First-principles data

| Compound | Symmetry | Theory | Result |
|---|---|---|---|
| tetragonal Al1 Co4 In5 Ni2 | I4/mmm, tetragonal | HSE06 | volume of the unit cell 341.3 Å³; number of formula units Z 2 |
| Sr4TeS3 | R-3m | r2SCAN+rVV10 | cell volume V (hexagonal axes) 707.3 Å³; number of formula units Z 3 |
| monoclinic Al1 Ge2 Mn2 | Cm, monoclinic | r2SCAN | unit-cell volume (30 atoms) 455.7 Å³ |
| In2SbP | P-4m2 | revTPSS | conventional cell volume 121.2 Å³; number of atoms in the cell 4; volume per atom 30.31 Å³ |
| monoclinic Cu1 Ga1 Y1 | C2/m, monoclinic | SevenNet-0 (machine-learned potential) | conventional cell volume 230.8 Å³; number of formula units Z 4 |
| tetragonal Mo4 Nb1 Pt2 Rh1 | P-4m2, tetragonal | HSE06 | unit cell volume 124.0 Å³; number of formula units Z 1 |
| hexagonal Cr6 P4 Sc1 | P-6m2, hexagonal | r2SCAN | unit cell volume 152.3 Å³; number of formula units Z 1 |
| rhombohedral Li2 Nb1 O6 Ta1 | R3, rhombohedral | PBEsol | unit cell volume (hexagonal axes) 315.3 Å³; number of formula units Z 3 |
| monoclinic Ag5 Au1 Cu1 | P2/m, monoclinic | PBEsol | cell volume (Z = 2) 223.2 Å³ |
| V4SnC2Se | P-6m2 | r2SCAN | conventional cell volume (Z = 1) 102.8 Å³; volume per atom 12.85 Å³ |
| cubic Ru1 Ta1 V2 | F-43m, cubic | r2SCAN | volume of the conventional unit cell (Z = 4) 230.1 Å³ |
| orthorhombic Ca8 Cu7 F32 K1 | Cmmm, orthorhombic | r2SCAN+U | unit cell volume 1256 Å³; number of formula units Z 2 |